First-principles data

hexagonal NaNbSe$_{2}$ in #194, at T = 300 K by r2SCAN -> lattice heat conductivity 9.5 W/mK, k$_{L}$ (no isotope scattering) 9.8 W/mK, lattice thermal conductivity at a grain size of 100 nm 6.3 W/mK, phononic thermal diffusivity 5.0 mm²/s, C$_{V}$ per unit volume 1.89 MJ/(m³ K), mode-heat-capacity-weighted average anharmonic linewidth as a percentage of frequency 0.85
ZrCuSiAs-type LaMnAsO in P4/nmm, at 600 K by r2SCAN -> a-axis lattice thermal conductivity 6.3 W/mK, b-direction phonon thermal conductivity k$_{ph}$ 6.3 W/mK, phonon thermal conductivity parallel to c 2.5 W/mK
rhombohedral Sr$_{2}$MgPtO$_{6}$ in #148, at T = 300 K by r2SCAN -> a-axis lattice thermal conductivity 1.8 W/mK, b-direction phonon thermal conductivity k$_{ph}$ 1.8 W/mK, phonon thermal conductivity parallel to c 2.1 W/mK
Sr3BiAlO6 in P21/c, at 300 K by r2SCAN -> lattice heat conductivity 3.4 W/mK, k$_{L}$ (no isotope scattering) 3.4 W/mK, lattice thermal conductivity at a grain size of 100 nm 2.5 W/mK, phononic thermal diffusivity 1.5 mm²/s, C$_{V}$ per unit volume 2.30 MJ/(m³ K), mode-heat-capacity-weighted average anharmonic linewidth as a percentage of frequency 2.5
tetragonal MgZnSnSe$_{4}$ in #82, at T = 300 K by r²SCAN+rVV10 -> lattice heat conductivity 4.9 W/mK, k$_{L}$ (no isotope scattering) 5.1 W/mK, lattice thermal conductivity at a grain size of 100 nm 2.7 W/mK, phononic thermal diffusivity 3.3 mm²/s, C$_{V}$ per unit volume 1.48 MJ/(m³ K), mode-heat-capacity-weighted average anharmonic linewidth as a percentage of frequency 1.1
rhombohedral AuInO$_{2}$ in #166, at T = 300 K by r2SCAN -> a-axis lattice thermal conductivity 21 W/mK, b-direction phonon thermal conductivity k$_{ph}$ 21 W/mK, phonon thermal conductivity parallel to c 36 W/mK
monoclinic CuOsCl$_{6}$ in #12, at T = 300 K by r²SCAN+rVV10 -> a-axis lattice thermal conductivity 2.6 W/mK, b-direction phonon thermal conductivity k$_{ph}$ 0.68 W/mK, phonon thermal conductivity parallel to c 6.4 W/mK
orthorhombic Rb$_{2}$AgNbS$_{4}$ in #70, at T = 300 K by r²SCAN+rVV10 -> lattice heat conductivity 0.45 W/mK, k$_{L}$ (no isotope scattering) 0.46 W/mK, lattice thermal conductivity at a grain size of 100 nm 0.41 W/mK, phononic thermal diffusivity 0.34 mm²/s, C$_{V}$ per unit volume 1.32 MJ/(m³ K), mode-heat-capacity-weighted average anharmonic linewidth as a percentage of frequency 7.9
tetragonal BaSi$_{2}$As$_{2}$ in #105, at T = 600 K by r²SCAN+rVV10 -> lattice heat conductivity 1.3 W/mK, k$_{L}$ (no isotope scattering) 1.4 W/mK, lattice thermal conductivity at a grain size of 100 nm 0.92 W/mK, phononic thermal diffusivity 0.83 mm²/s, C$_{V}$ per unit volume 1.62 MJ/(m³ K), mode-heat-capacity-weighted average anharmonic linewidth as a percentage of frequency 2.6
AlVMoO7 in Pnma, at 600 K by r2SCAN -> lattice heat conductivity 1.8 W/mK, k$_{L}$ (no isotope scattering) 1.8 W/mK, lattice thermal conductivity at a grain size of 100 nm 1.8 W/mK, phononic thermal diffusivity 0.70 mm²/s, C$_{V}$ per unit volume 2.62 MJ/(m³ K), mode-heat-capacity-weighted average anharmonic linewidth as a percentage of frequency 6.9
1T-Gd$_{2}$CCl$_{2}$ in #164, at T = 300 K by r²SCAN+rVV10 -> a-axis lattice thermal conductivity 8.3 W/mK, b-direction phonon thermal conductivity k$_{ph}$ 8.3 W/mK, phonon thermal conductivity parallel to c 1.4 W/mK
orthorhombic BaAu$_{2}$SiS$_{4}$ in #23, at T = 600 K by r²SCAN+rVV10 -> lattice heat conductivity 0.79 W/mK, k$_{L}$ (no isotope scattering) 0.80 W/mK, lattice thermal conductivity at a grain size of 100 nm 0.69 W/mK, phononic thermal diffusivity 0.48 mm²/s, C$_{V}$ per unit volume 1.67 MJ/(m³ K), mode-heat-capacity-weighted average anharmonic linewidth as a percentage of frequency 6.7
FeIn2TeO8 in Cmmm, at 300 K by r²SCAN+U -> lattice heat conductivity 12 W/mK, k$_{L}$ (no isotope scattering) 12 W/mK, lattice thermal conductivity at a grain size of 100 nm 8.3 W/mK, phononic thermal diffusivity 4.3 mm²/s, C$_{V}$ per unit volume 2.69 MJ/(m³ K), mode-heat-capacity-weighted average anharmonic linewidth as a percentage of frequency 2.0
HfNiSi in F-43m, at 300 K by r2SCAN -> lattice heat conductivity 29 W/mK, k$_{L}$ (no isotope scattering) 30 W/mK, lattice thermal conductivity at a grain size of 100 nm 8.8 W/mK, phononic thermal diffusivity 12 mm²/s, C$_{V}$ per unit volume 2.34 MJ/(m³ K), mode-heat-capacity-weighted average anharmonic linewidth as a percentage of frequency 0.47
tetragonal Ta$_{2}$Co$_{2}$AlSb in #122, at T = 600 K by r2SCAN -> a-axis lattice thermal conductivity 8.6 W/mK, b-direction phonon thermal conductivity k$_{ph}$ 8.6 W/mK, phonon thermal conductivity parallel to c 7.5 W/mK
rhombohedral ordered Ga$_{0.5}$Al$_{0.5}$As$_{0.5}$P$_{0.5}$ in #160, at T = 300 K by r2SCAN -> a-axis lattice thermal conductivity 52 W/mK, b-direction phonon thermal conductivity k$_{ph}$ 52 W/mK, phonon thermal conductivity parallel to c 45 W/mK
monoclinic Rb$_{2}$CeSc$_{2}$S$_{6}$ in #12, at T = 600 K by r²SCAN+rVV10 -> a-axis lattice thermal conductivity 1.3 W/mK, b-direction phonon thermal conductivity k$_{ph}$ 1.2 W/mK, phonon thermal conductivity parallel to c 0.80 W/mK
monoclinic BaYAgO$_{3}$ in #11, at T = 600 K by r2SCAN -> a-axis lattice thermal conductivity 1.4 W/mK, b-direction phonon thermal conductivity k$_{ph}$ 1.8 W/mK, phonon thermal conductivity parallel to c 1.6 W/mK
trigonal PbAs$_{2}$O$_{6}$ in #162, at T = 600 K by r2SCAN -> lattice heat conductivity 4.1 W/mK, k$_{L}$ (no isotope scattering) 4.1 W/mK, lattice thermal conductivity at a grain size of 100 nm 3.5 W/mK, phononic thermal diffusivity 1.4 mm²/s, C$_{V}$ per unit volume 2.96 MJ/(m³ K), mode-heat-capacity-weighted average anharmonic linewidth as a percentage of frequency 2.9
layered LiRhO$_{2}$, at T = 300 K by r2SCAN -> lattice heat conductivity 6.3 W/mK, k$_{L}$ (no isotope scattering) 6.4 W/mK, lattice thermal conductivity at a grain size of 100 nm 5.4 W/mK, phononic thermal diffusivity 1.9 mm²/s, C$_{V}$ per unit volume 3.41 MJ/(m³ K), mode-heat-capacity-weighted average anharmonic linewidth as a percentage of frequency 6.2
CuHg2InS4 in Pmn21, at 300 K by r2SCAN -> a-axis lattice thermal conductivity 1.7 W/mK, b-direction phonon thermal conductivity k$_{ph}$ 0.93 W/mK, phonon thermal conductivity parallel to c 1.1 W/mK
orthorhombic BaSm$_{2}$O$_{4}$ in #62, at T = 300 K by r2SCAN -> lattice heat conductivity 3.9 W/mK, k$_{L}$ (no isotope scattering) 4.0 W/mK, lattice thermal conductivity at a grain size of 100 nm 2.9 W/mK, phononic thermal diffusivity 1.8 mm²/s, C$_{V}$ per unit volume 2.16 MJ/(m³ K), mode-heat-capacity-weighted average anharmonic linewidth as a percentage of frequency 2.9
orthorhombic BaMgZnS$_{3}$ in #63, at T = 300 K by r2SCAN -> a-axis lattice thermal conductivity 2.6 W/mK, b-direction phonon thermal conductivity k$_{ph}$ 1.7 W/mK, phonon thermal conductivity parallel to c 1.3 W/mK
Mg2NiO4 in Imma, at 300 K by r²SCAN+U -> a-axis lattice thermal conductivity 39 W/mK, b-direction phonon thermal conductivity k$_{ph}$ 27 W/mK, phonon thermal conductivity parallel to c 28 W/mK